Crystal & Symmetry & Theory & Remark & Result \\
\hline
CsCu$_{4}$P$_{3}$ & R-3m & r2SCAN & without LO-TO splitting & top optical phonon 336 cm-1 \\
Ni2RhSi2 & C2/m & r2SCAN & - & states at the Fermi level 0.39 per eV per atom \\
RuPt & P4/nmm & r2SCAN & - & states at Fermi level with spin-orbit coupling 0.89 per eV per atom; cohesive energy with spin-orbit coupling 5.65 eV/atom \\
NaLi$_{3}$MnN$_{3}$ & R-3 & r²SCAN+SOC & - & spin magnetisation 0.13 T \\